First-principles data

Within r²SCAN with HSE06 band edges, Ni on the Mg site in rhombohedral barium magnesium carbonate (BaMg(CO3)2) (R-3, #148) is found to have a charge-state transition level (+2/+1) referenced to the VBM of 0.48 eV, a charge-state transition level (+2/+1) under the CBM of 5.78 eV, a charge-state transition level (+1/0) referenced to the VBM of 0.91 eV, a charge-state transition level (+1/0) under the CBM of 5.34 eV and a charge-state transition level (0/-1) referenced to the VBM of 4.90 eV.
Within HSE06 + spin-orbit coupling, holes in WZ aluminum arsenide is found to have a peak thermoelectric power factor per relaxation time at 300 K of 5.1 ×10¹⁰ W/(m K² s), a peak thermoelectric power factor per relaxation time at 600 K of 18 ×10¹⁰ W/(m K² s) and a peak thermoelectric power factor per relaxation time at 900 K of 39 ×10¹⁰ W/(m K² s).
Se substituting for Br (site 1 of 2) in Tl2ReBr6 (C2/m) (1 in 24) was studied in r²SCAN (remark: not the ground state; doubtful: it includes the strain energy of another functional's geometry), where its energy of substitution equals 1.46 eV.
monoclinic MoSbOF9 (P2_1/c, #14) was studied in r²SCAN + spin-orbit coupling, where its band gap E_g including spin-orbit coupling (r2SCAN) equals 4.14 eV.
rhombohedral lithium orthotellurate (Li6TeO6) (R-3, #148) was studied in r²SCAN, where its Fröhlich α (electrons) equals 2.69, its electron polaron binding energy E_p equals 208 meV, its electron polaron mass equals 1.0 m0, its α_h equals 9.57 and its average LO phonon energy equals 74 meV.
tetragonal La12ZnAl3 (P4/mmm, #123) was studied in r²SCAN, where its Im ε_inter at ħω = 3 eV equals 8.3 and its Im ε_inter at ħω = 5 eV equals 6.7.
Y2MnO4(AsO4) (I-4m2) was studied in r²SCAN+U, where its rigidity modulus equals 55.1 GPa, its Young's modulus equals 146 GPa, its Poisson coefficient equals 0.32, its ρ equals 4.61 g cm⁻³, its B equals 134 GPa and its elastic anisotropy (universal index) equals 2.3.
Within r²SCAN, monoclinic LuAlSi2O7 (C2, #5) is found to have an average distance between Lu and its 6 nearest neighbours of 2.253 Å and an average distance between Al and its 6 nearest neighbours of 1.935 Å.
Within HSE, orthorhombic CsLiNpS3 (Cmcm, #63) is found to have a computed minimum direct band gap of 2.69 eV.
Within r²SCAN, at 300 K with vibrations, antiperovskite Ce3AlN (Pm-3m, #221) is found to have a mean atomic volume at T = 300 K (r²SCAN, lattice vibrations included) of 24.23 Å³ per atom.
orthorhombic Sc11Cu4Al9 (Cmmm, #65) was studied in r²SCAN, where its worst-axis ρ_0λ equals 41.6 ×10⁻¹⁶ Ω m².
Within r²SCAN+SOC, Nb on the Zr site in monoclinic Mg2ZrTiN4 (P2/m, #10) (1 of 4 replaced) is found to have a computed largest E_g near the Fermi energy of 0.842 eV and a computed energy gap between occupied and unoccupied states of 0.000 eV.
LaIrIn4 (Pmma) was studied in vdW-DF-C09, where its DOS within ~0.4 eV of E_F equals 0.423 states/eV per atom.
monoclinic Sr2Pd6GaSi (C2/m, #12) was studied in r²SCAN, where its Im ε_inter at ħω = 0.5 eV equals 50, its Im ε_inter at ħω = 0.75 eV equals 33, its Im ε_inter at ħω = 1 eV equals 21, its Im ε_inter at ħω = 1.25 eV equals 17, its Im ε_inter at ħω = 1.5 eV equals 15 and its Im ε_inter at ħω = 2 eV equals 17.
tetragonal Sr2Au4SnSb3 (P-4m2, #115) was studied in r²SCAN+rVV10, where its perceptual lightness L* equals 76, its CIELAB red-green coordinate a* equals -3, its CIELAB b* equals 3 and its CIELAB chroma C* equals 4.
Within r²SCAN, sodalite-type tetracalcium trialuminate is found to have a hole Fröhlich coupling constant of 15 and a dimensionless Fröhlich coupling strength for conduction electrons of 2.4.